## green phase Y-211, calculated at 600 K
r2SCAN results
frequency below which heat is carried (50%): 56 cm-1
frequency below which heat is carried (90%): 210 cm-1

## bismuth selenide iodide (BiSeI) (space group P21/m), (100) biaxial strain, ε = -0.5%
mBEEF results
hole mass (harmonic mean over directions): 2.147 m_e

## Cu2GeSSe2 (space group Imm2)
PET-MAD-S 1.6 (machine-learned potential) results
lowest optical phonon at the zone centre (negative if imaginary): 59.90 cm⁻¹

## cubic LuN(100)/cubic GaAs(110) stack
r2SCAN+rVV10 results
work of separation: 0.473 J/m²
shortest distance across: 2.99 Å
interface dipole: -0.397 eV

## Au5InGe (space group P4/mmm)
r2SCAN results
states at Fermi level with spin-orbit coupling: 0.32 per eV per atom

## copper disulphide (CuS2) (space group Pnnm)
r2SCAN results
daylight through a 10 nm film: 85 %
width of hyperbolic range: 0.00 eV
mean interband ε2 from 800 to 2500 nm: 9.0

## TiCrB4 (space group Immm)
r2SCAN results
remark: metallic, and in good metals electrons carry most of the heat
bulk over shear modulus: 1.08
longitudinal sound speed: 10.6 km/s
transverse sound speed: 6.82 km/s
mean sound speed: 7.49 km/s
Debye temperature: 1108 K
minimum lattice thermal conductivity: 3.3 W/(m K)

## K2USb2Se6 (space group C2/m)
r2SCAN+rVV10 results
band centre from the valence band top (filled shells, Sb 5s): -8.27 eV
electrons per atom (filled shells, Sb 5p): 2.3
electrons per atom (filled shells, Se 4p): 4.6
band centre from the valence band top (filled shells, Se 4p): -2.52 eV

## ScMgHfAg (space group P4mm)
r2SCAN results
width of hyperbolic range: 0.00 eV
mean interband ε2 from 800 to 2500 nm: 37

## Ni4RuZn5 (space group Pmmm)
r2SCAN results
log moment slope with log volume: 1.69
hydrostatic bulk modulus: 174 GPa

## zinc-blende aluminum monophosphide (space group F-43m), O replacing P (OP)
HSE06 results
transition level above valence band (0/-1): 2.07 eV
transition level below conduction band (0/-1): 0.22 eV

## cobaltic sulfide (Co2S3) (space group P21/m)
HSE06 results
calculated least direct gap: 1.41 eV
calculated band gap with spin-orbit coupling: 0.59 eV
calculated least direct gap with spin-orbit coupling: 1.40 eV